First-principles data

[r2SCAN+rVV10] amorphous Ta73Hf19Nb8 oxide (remark: a learned potential made the glass): ε_∞ = 4.38, static permittivity ε_s = 19.5
[r2SCAN+rVV10] amorphous Zr0.67La0.25Ta0.08O1.915 (remark: a learned potential made the glass): ε_∞ = 4.57, static permittivity ε_s = 25.2
[r2SCAN+rVV10] amorphous Ti0.65Hf0.25Y0.1O1.95 (remark: a learned potential made the glass): ε_∞ = 5.01, static permittivity ε_s = 25.4